DFT results

PBEsol run on Hg1 S2 Zn1 (space group R3m), (11-20) face, 4.0 Å film finished: surface energy = 0.2 J/m2